Calculated properties

crystal, symmetry, case, theory, remark, result
MgAsSe3, R-3, -, r²SCAN+D3(BJ), -, volume 24.6 Å³ per atom
monoclinic MnNiS₄, C2/m, 600 K, r²SCAN+rVV10, -, cubic anharmonic force as a percentage of the harmonic force at classical thermal displacements 24; Γ_4ph as a percentage of Γ_total for heat-carrying phonons 11; coherences' conductivity κC as a percentage of total lattice thermal conductivity 1
tetragonal Fe₂NbRh₃, P4/nmm, -, r²SCAN, -, density 10.16 g cm⁻³; decomposition energy (negative if stable) 74 meV per atom; cohesion energy 5.66 eV per atom; N(EF) 0.43 per eV per atom
rhombohedral Cl₁₂FeY₇, R3̄, -, r²SCAN+rVV10, -, energy above the convex hull 40 meV per atom; cohesion energy 4.73 eV per atom; density 3.41 g cm⁻³
Ga₁₃As₂₅Se₆₂ glass, -, -, r²SCAN with HSE06's shift, a learned potential made the glass, n(1550 nm) 2.867
monoclinic Ag₂Al (001), C2/c, slab thickness = 11.5 Å, r²SCAN+rVV10, -, calculated band gap Eg 0.00 eV
Ir9HgSn8Bi2, P-3m1, -, r²SCAN, -, E_form -0.17 eV per atom
matlockite-type SrClF, P4/nmm, -, r²SCAN, -, conduction-band effective mass 0.56 m_e
monoclinic Pd₂Sn₄Sr₃ (001), C2/m, terminated by Sn over Sr, r²SCAN, -, WF 2.90 eV
cubic FeMoSi, F4̄3m, -, r²SCAN, -, imaginary dielectric function ε2 (interband only) at 3 eV 23; imaginary dielectric function ε2 (interband only) at 5 eV 11
Sc2Pd6B, P4/mmm, -, r²SCAN, -, imaginary dielectric function ε2 (interband only) at 0.5 eV 26; imaginary dielectric function ε2 (interband only) at 0.75 eV 18; imaginary dielectric function ε2 (interband only) at 1 eV 16; imaginary dielectric function ε2 (interband only) at 1.25 eV 22; imaginary dielectric function ε2 (interband only) at 1.5 eV 39; imaginary dielectric function ε2 (interband only) at 2 eV 34
tetragonal Ag₄Ba₂Ga₃In, P4̄m2, -, r²SCAN, -, elastic constant C11 85.2 GPa; elastic constant C13 51.1 GPa; elastic constant C33 60.1 GPa; elastic constant C44 17.5 GPa; elastic constant C66 6.9 GPa